DFT results

CdSb4Se4 (space group P-3m1, trigonal); r2SCAN+rVV10; total spin moment 0.00 μB per formula unit
Ag6Cu6Sb4SeS12 (space group I-43m); DFT (r2SCAN); total spin moment 1.99 μB per formula unit
Bi4Se5S (space group C2/m, monoclinic); r2SCAN+rVV10; total spin moment 0.00 μB per formula unit
Ni3Co3Cu2 (space group P4mm, tetragonal); DFT (PBE) (remark: another spin order may be lower); total spin moment 6.57 μB per formula unit
lithium hexachloroiridate(IV) (space group Pnnm, orthorhombic); DFT (r2SCAN); total spin moment 1.00 μB per formula unit
BaMn3Ti18O38 (space group P-1); r2SCAN+U; total spin moment 11.00 μB per formula unit
TiFe2SrO6 (space group P4/mmm, tetragonal); LAK (remark: another spin order may be lower); total spin moment 9.60 μB per formula unit
Zn6Re (space group Fm-3m, cubic); DFT (r2SCAN); total spin moment 0.00 μB per formula unit
Ni3PbO6 (space group P-1, triclinic); r2SCAN+U; total spin moment 0.00 μB per formula unit
Ti5Co4Nb (space group P4/mmm, tetragonal); DFT (r2SCAN); total spin moment 3.35 μB per formula unit
PaLa2CsO6 (space group P-3m1, trigonal); hybrid DFT (HSE06); total spin moment 0.00 μB per formula unit
KCr2F6 (space group P21/c); r2SCAN+U (remark: the magnetic order is undecided); total spin moment 7.00 μB per formula unit
BaSiTeO6 (space group P312); r2SCAN+rVV10; total spin moment 0.00 μB per formula unit
Pd9V2Sc (space group P4/mmm, tetragonal); DFT (r2SCAN); total spin moment 0.00 μB per formula unit
CuMgInTe3 (space group Cm); hybrid DFT (HSE06); total spin moment 0.00 μB per formula unit
manganese(II) tungstate (space group P2/c, monoclinic); r2SCAN+rVV10 (remark: not the ground state); total spin moment 5.00 μB per formula unit
Co6WTa (space group P4/mmm, tetragonal); DFT (PBE) (remark: doubtful; another spin order may be lower); total spin moment 0.95 μB per formula unit
MoRuAu2O6 (space group P3, trigonal); DFT (r2SCAN) (remark: the magnetic order is undecided); total spin moment 0.55 μB per formula unit
Ga6Mn6Hf (space group P6/mmm, hexagonal); DFT (r2SCAN) (remark: another spin order may be lower); total spin moment 14.04 μB per formula unit
CaHgSn (space group P63mc); DFT (r2SCAN); total spin moment 0.00 μB per formula unit
γ-tungsten(VI) oxide; r2SCAN+U; total spin moment 0.00 μB per formula unit
In2Ta2C (space group R-3m, rhombohedral); DFT (r2SCAN); total spin moment 0.00 μB per formula unit
perovskite potassium copper trifluoride (space group I4/mcm, tetragonal); revTPSS (remark: in its own antiferromagnetic order); total spin moment 0.00 μB per formula unit
Ga2RhNiPa (space group P4/nmm, tetragonal); DFT (r2SCAN) (remark: the magnetic order is undecided); total spin moment 0.8 μB per formula unit